DFT results

r²SCAN predicts that Zr$_2$NiZn$_6$ (space group P$\bar{3}$m1) has a rigidity modulus of 44.1 GPa, a Young's modulus of elasticity of 118 GPa, a Poisson coefficient of 0.34, a mass density of 7.59 g/cc, a bulk modulus −V(∂P/∂V) of 119 GPa and an elastic anisotropy (universal index) of 1.7.